First-principles data

rhombohedral Nb₂B₂C (space group R3̄m) | r²SCAN with the coupling to phonons | Sommerfeld constant γ from r2SCAN: 10.49 mJ/(mol K²)
La2Bi4O9 (space group C2) | DFT-r2SCAN | max. polar LO freq.: 601 cm⁻¹
monoclinic Hf₂Zr₄C₃S₃ (space group C2/c) | DFT-r2SCAN | Hf 5d partial density of states at the Fermi level per eV per Hf atom: 0.25 | Zr 4d partial density of states at the Fermi level per eV per Zr atom: 0.31 | C 2p partial density of states at the Fermi level per eV per C atom: 0.028 | S 3p partial density of states at the Fermi level per eV per S atom: 0.027
monoclinic NiP₂Se₆ (space group C2), holes | HSE06 + SOC | absolute Seebeck coefficient S(T = 600 K) at doping level N = 1e+18 cm⁻³: 430 μV K⁻¹ | absolute Seebeck coefficient S(T = 600 K) at doping level N = 1e+19 cm⁻³: 371 μV K⁻¹ | absolute Seebeck coefficient S(T = 600 K) at doping level N = 1e+20 cm⁻³: 198 μV K⁻¹ | absolute Seebeck coefficient S(T = 600 K) at doping level N = 1e+21 cm⁻³: 99 μV K⁻¹
monoclinic Ge₂SiSe₄ (space group P2₁/c), evaluated at temperature T = 300 K | r²SCAN+rVV10 | grain-interior phonon thermal conductivity parallel to a at 100 nm grain size: 0.69 W/(m K) | κL along b in a single 100 nm grain: 0.48 W/(m K) | lattice thermal conductivity along the c axis within a single 100 nm grain: 0.62 W/(m K)
orthorhombic ordered Cd₀.₅Hg₀.₅Te (space group Pmc2₁) | DFT (LDA) | formation enthalpy: -0.24 eV/atom
In2HfO5 (space group C2/c) | DFT-r2SCAN | calculated minimum direct band gap: 3.16 eV
Fm-3m NaI(100) on P63/mmc InGaO3(10-12) | r²SCAN+rVV10 with HSE06 band edges | barrier height for holes going from NaI to InGaO₃: 1.47 eV | barrier height for electrons going from InGaO₃ to NaI: 2.64 eV
hexagonal Ru₃Zn (space group P6̄m2) | DFT-r2SCAN | CIELAB lightness L*: 88 | CIE a*: 0.00 | colour coordinate b*: 4 | chroma C*: 4
C10H10CdCl4N2 (space group C2/c) | r²SCAN+rVV10 | number of 2p electrons per nitrogen atom in filled states: 3.3 | nitrogen 2p band centre (filled states only, valence band top at zero): -6.98 eV | number of 1s electrons per hydrogen atom in filled states: 0.6 | hydrogen 1s band centre (filled states only, valence band top at zero): -6.37 eV | number of 4d electrons per cadmium atom in filled states: 10 | cadmium 4d band centre (filled states only, valence band top at zero): -6.15 eV
rhombohedral Al₇PAs₅Sb (space group R3m) | DFT (LDA) (remark: doubtful: it includes the strain energy of another functional's geometry) | formation enthalpy: -0.45 eV/atom
monoclinic ordered SrIn₀.₅Ga₁.₅ (space group Cm) | DFT-r2SCAN | incompressibility: 45 GPa
tetragonal LaRh₂Zn₂ (space group I4/mmm) | DFT-r2SCAN | number of 3d electrons per zinc atom in filled states: 10 | occupied Zn 3d band center relative to the Fermi level: -7.18 eV
tetragonal KGaGeSe₄ (space group I4̄) | PET-OMAD-S+D3(BJ) (machine-learned potential) | Hill shear modulus: 10.03 GPa | Hill-averaged Young's modulus: 25.85 GPa | elastic tensor component C11: 42.03 GPa | elastic tensor component C12: 12.88 GPa | elastic tensor component C13: 12.98 GPa | elastic tensor component C33: 26.52 GPa
TaWNb2P4 (space group Fmm2) | DFT-HSE06 | V/N: 15.3 Å³ per atom
cubic Ta₂WRu (space group Fm3̄m) | rSCAN (remark: doubtful: it includes the strain energy of another functional's geometry) | formation enthalpy: -0.31 eV/atom